{"formula": "trigonal Ca2VI6", "sg": "P-31m", "xc": "vdW-DF2", "remark": "doubtful", "hole effective mass mh* harmonically averaged over directions [m0]": 6.269}
{"formula": "trigonal MgZn5S5Se", "sg": "P3m1", "xc": "PBEsol+D3", "hole effective mass mh* harmonically averaged over directions [m0]": 0.438}
{"formula": "trigonal InGeTe3", "sg": "P-31m", "case": "2D sheet, 4L", "xc": "rVV10", "remark": "doubtful: the gap is so narrow that the bands may be inverted", "hole effective mass mh* harmonically averaged over directions [m0]": 0.322}
{"formula": "triclinic C8H7BrO2", "sg": "P-1", "case": "under 4 GPa pressure", "xc": "r2SCAN+D4", "remark": "doubtful", "hole effective mass mh* harmonically averaged over directions [m0]": 2.102}
{"formula": "monoclinic Sb8Se5STe6", "sg": "Cm", "case": "+3% [100] uniaxial strain", "xc": "rev-vdW-DF2", "hole effective mass mh* harmonically averaged over directions [m0]": 0.408, "strain energy [meV atom⁻¹]": 2.132, "uniaxial stress (tension positive) [GPa]": 0.759}
{"formula": "monoclinic Cd6S4TeSe", "sg": "Cm", "xc": "DFT (r2SCAN)", "hole effective mass mh* harmonically averaged over directions [m0]": 0.371, "ω_max(Γ) of the simulation cell [1/cm]": 283.4, "mixing energy relative to Cd3S2Se and Cd3S2Te in the Cmc21 structure [meV atom⁻¹]": 2.601}
{"formula": "antiperovskite Li3OBr", "xc": "WC", "hole effective mass mh* harmonically averaged over directions [m0]": 1.054}
{"formula": "orthorhombic CS2", "sg": "Pbcn", "case": "under 1 GPa pressure", "xc": "r2SCAN+D3(BJ)", "hole effective mass mh* harmonically averaged over directions [m0]": 0.998}